compound; space group; case; method; remark; result
InGaZnO₄; P2/m, #10; defect pair of a vacant In site and Si on the Ga site, chemically ordered alloy; HSE06; "Si_Ga–v_In(0) can rearrange into a lower defect; Si_Ga–v_In can rearrange into a lower defect"; "metastable acceptor level (-1/0) above Ev 0.96 eV; metastable acceptor level (-1/0) below Ec 2.02 eV"
monoclinic Ga₂O₃; -; defect pair of Ge on the Ga site and F on the O site; HSE06; -; "metastable double donor level (+1/+2) above Ev 3.92 eV; metastable double donor level (+1/+2) below Ec 0.26 eV; metastable donor level (0/+1) above Ev 3.44 eV; metastable donor level (0/+1) below Ec 0.74 eV"
ferroelectric orthorhombic HfO₂; -; defect pair of the H interstitial and Ta on the Hf site; r2SCAN; some electrons of Ta_Hf–H_i(-5) may be the host's own; metastable transition level (-5/-4) above Ev 4.69 eV
AlN; -; defect pair of a vacant N site and O on the N site; HSE06; -; "metastable triple donor level (+2/+3) above Ev 0.43 eV; metastable triple donor level (+2/+3) below Ec 5.17 eV"